Simulation summary

NaMg4AlP4 (C2/m); LAK; theoretical density: 2.28 g cm⁻³